Simulation summary

orthorhombic Ti$_9$Nb$_9$Zn$_{17}$Ga$_{37}$ (Immm, no. 71) by DFT (r2SCAN) → conventional cell volume 2177 Å³, number of atoms in the cell 144
LiYS2 (I-42d) by DFT (r2SCAN) → conventional cell volume 408.8 Å³, number of formula units Z 4
Cu3In3N2Bi2 (P4mm) by DFT (PBE) → conventional cell volume 201.1 Å³, number of formula units Z 1, volume per atom 20.11 Å³
cubic BaThF$_6$ (Fm-3m, no. 225) by HISS → conventional cell volume (32 atoms) 903.1 Å³, volume per atom 28.22 Å³
tetragonal Zr$_2$Pd$_3$Ag (P4mm, no. 99) by DFT (r2SCAN) → conventional cell volume 105.4 Å³, number of atoms in the cell 6
rhombohedral CdZnTe$_2$ (R3m, no. 160) by DFT (PBE) → conventional cell volume (hexagonal axes) 394.3 Å³, number of formula units Z 3, volume per atom 32.86 Å³
Mg2ZrN2 (P-3m1) by r2SCAN+rVV10 → conventional cell volume (Z = 1) 68.00 Å³, volume per atom 13.60 Å³
Ag3Cu3P2S8 (P1) by r2SCANh → conventional cell volume (Z = 1) 307.8 Å³
tetragonal Cu$_2$GaBSe$_4$ (I-4, no. 82) by DFT (PBEsol) → conventional cell volume (Z = 2) 303.9 Å³
cubic Rb$_2$NaCuCl$_6$ (Fm-3m, no. 225) by r2SCAN+rVV10 → conventional cell volume 1006 Å³, number of formula units Z 4, volume per atom 25.15 Å³
tetragonal Sc$_2$Zr$_2$BiAs (I4mm, no. 107) by DFT (r2SCAN) → conventional cell volume 264.8 Å³, number of atoms in the cell 12
ScZrSe (P4/nmm) by DFT (r2SCAN) → conventional cell volume 130.9 Å³, number of atoms in the cell 6
SnGeS3 (P21/c) by r2SCAN+rVV10 → conventional cell volume 490.0 Å³, number of atoms in the cell 20
tetragonal Hf$_4$CrN$_5$ (I4/m, no. 87) by DFT (PBEsol) → conventional cell volume (Z = 2) 217.7 Å³
tetragonal YRuP (P4/nmm, no. 129) by DFT (r2SCAN) → conventional cell volume 108.1 Å³, number of formula units Z 2
monoclinic Ir$_2$SbAsTe$_2$ (Pm, no. 6) by HISS → conventional cell volume 128.3 Å³, number of formula units Z 1
L12 TaIr3 (Pm-3m) by DFT (PBEsol) → conventional cell volume 58.55 Å³, number of formula units Z 1
CsRbK2Pt2Te4 (C2) by PET-OMat-S (machine-learned potential) → conventional cell volume 722.2 Å³, number of atoms in the cell 20
La4RuIr (Cmmm) by PET-OMat-S (machine-learned potential) → conventional cell volume (12 atoms) 397.8 Å³, volume per atom 33.15 Å³
hexagonal Li$_2$W$_2$CN$_2$ (P6$_3$/mmc, no. 194) by DFT (r2SCAN) → conventional cell volume 128.5 Å³, number of atoms in the cell 14, volume per atom 9.180 Å³
cubic WPt$_3$ (Pm-3m, no. 221) by DFT (PBEsol) → conventional cell volume (Z = 1) 60.37 Å³
rhombohedral cesium hexafluorobromate (R-3m, no. 166) by DFT (r2SCAN) → conventional cell volume (hexagonal axes, Z = 3) 442.1 Å³, volume per atom 18.42 Å³
NbMoAl6 (P4/mmm) by hybrid DFT (HSE06) → conventional cell volume (8 atoms) 122.1 Å³
tetragonal NaMn$_2$GaO$_4$ (I-42m, no. 121) by DFT (r2SCAN) → conventional cell volume 207.5 Å³, number of formula units Z 2
hexagonal Ti$_2$Se (P6$_3$/mmc, no. 194) by DFT (r2SCAN) → conventional cell volume (6 atoms) 105.2 Å³
tetragonal ordered MnSe$_{0.5}$S$_{0.5}$ (P4/nmm, no. 129) by DFT (r2SCAN) → conventional cell volume 183.0 Å³, number of atoms in the cell 8
Ni3Ti-type HfPd$_3$ by SCAN → conventional cell volume (Z = 4) 247.8 Å³, volume per atom 15.49 Å³
cubic cadmium oxide (Fm-3m, no. 225) by DFT (r2SCAN) → conventional cell volume 105.5 Å³, number of formula units Z 4
zinc-blende ZnS (F-43m) by DFT (LDA) → conventional cell volume (8 atoms) 151.6 Å³, volume per atom 18.95 Å³
hexagonal Y$_3$Mg$_3$IrCuAu (P-6, no. 174) by DFT (r2SCAN) → conventional cell volume (9 atoms) 193.5 Å³
Ta3Au4 (I4/mmm) by DFT (r2SCAN) → conventional cell volume (14 atoms) 243.0 Å³
CuPt-ordered In$_{0.5}$Ga$_{0.5}$Sb by DFT (r2SCAN) → conventional cell volume (hexagonal axes) 384.6 Å³, number of atoms in the cell 12, volume per atom 32.05 Å³